DFT results

Compound & Symmetry & Theory & Remark & Result \\
\hline
Th$_{3}$Ce$_{2}$N$_{6}$H$_{2}$ & R$\bar{3}$m & r2SCAN+rVV10 & - & cell volume (hexagonal axes) 599.4 Å³; number of formula units Z 3 \\
Al4Sb3As & R-3m & DFT-PBEsol & - & volume of the unit cell (hexagonal axes) 521.9 Å³; number of formula units Z 3 \\
scheelite CeGeO$_{4}$ & - & DFT-PBEsol & - & volume of the conventional unit cell (Z = 4) 286.2 Å³; volume per atom 11.93 Å³ \\
Sc$_{4}$CaO$_{6}$ & Cmcm & DFT-r2SCAN & - & conventional cell volume 510.4 Å³; number of formula units Z 4 \\
Ca7AgCu6O12Cl4 & Amm2 & r2SCAN+rVV10 & - & unit cell volume (60 atoms) 803.4 Å³ \\
Mg2Cd2ZnTe5 & R3m & DFT-r2SCAN & - & volume of the conventional unit cell (hexagonal axes, 30 atoms) 796.9 Å³ \\
Ni2AgSn & Ama2 & DFT-HSE06 & - & unit cell volume 233.3 Å³; number of formula units Z 4 \\
WV$_{6}$O$_{14}$ & P4$_{2}$/mnm & DFT-r2SCAN & - & cell volume V (Z = 2) 422.9 Å³; volume per atom 10.07 Å³ \\
Mg2TiGeN4 & Pmn21 & DFT-PBEsol & - & volume of the conventional unit cell 193.0 Å³; number of atoms in the cell 16 \\
SnGe$_{2}$SiO$_{8}$ & C2/m & DFT-PBEsol & - & cell volume 231.4 Å³; number of formula units Z 2 \\
Pt4Cu & I4/mmm & r2SCAN+SOC & - & unit cell volume (10 atoms) 145.6 Å³; volume per atom 14.56 Å³ \\
Sc3Pd2Zn3 & P-62m & DFT-r2SCAN & - & unit cell volume (Z = 1) 143.8 Å³ \\
Nb$_{2}$CaO$_{6}$ & C2/m & r2SCAN+rVV10 & - & unit-cell volume 245.0 Å³; number of atoms in the cell 18 \\
Cu$_{2}$Sr$_{5}$O$_{8}$ & I4/mmm & r2SCAN+rVV10 & - & unit cell volume (30 atoms) 419.1 Å³ \\
chalcopyrite GaCuS$_{2}$ & - & r2SCANh & - & unit cell volume (Z = 4) 297.4 Å³ \\
BiIn$_{2}$Se & P4/mmm & r2SCAN+rVV10 & - & unit-cell volume (Z = 1) 109.8 Å³ \\
Er$_4$CoAs & #124 & DFT-PBE & - & volume of the unit cell (12 atoms) 285.7 Å³; volume per atom 23.81 Å³ \\
In$_{3}$AlCu$_{2}$Ni$_{2}$ & I4mm & DFT-PBE & - & unit cell volume 249.6 Å³; number of atoms in the cell 16 \\
Cu$_{3}$Li & Pm$\bar{3}$m & DFT (LDA) & - & unit-cell volume 43.90 Å³; number of formula units Z 1 \\
TlSe-type InGaTe2 & I4/mcm & SOGGA & - & unit cell volume 440.6 Å³; number of formula units Z 4; volume per atom 27.54 Å³ \\
Ru$_{2}$LaSi & Cmcm & optPBE-vdW & - & volume of the unit cell 310.4 Å³; number of formula units Z 4 \\
ordered In$_{2}$Se$_{0.5}$S$_{0.5}$ & R$\bar{3}$m & SevenNet-0 (machine-learned potential) & doubtful: it relaxed to a cell whose proportions differ from the given one's by over 8% & unit cell volume (hexagonal axes, 36 atoms) 1006 Å³ \\
PbHgSSe & P3m1 & PET-OMAD-S (machine-learned potential) & - & unit-cell volume (4 atoms) 110.2 Å³ \\
MoW$_{2}$C$_{2}$Si & Amm2 & PET-MAD-S 1.6 (machine-learned potential) & - & volume of the conventional unit cell (Z = 2) 145.2 Å³ \\